First-principles data

When Ga$_2$Au$_2$YSr in P$\bar{3}$m1 is calculated with HSE06, the electronic DOS in a window of about ±0.2 eV centered on the Fermi energy is 0.424 states/eV per atom.
We ran r2SCAN on Ni3In in P63/mmc (spins alternating (0001) planes) and found that its electronic DOS in a window of about ±0.2 eV centered on the Fermi energy is 0.834 states/eV per atom, its spin polarisation of the electronic states near the Fermi level is -60.77 % and its max. atomic spin moment m$_s$ is 0.338 μ_B.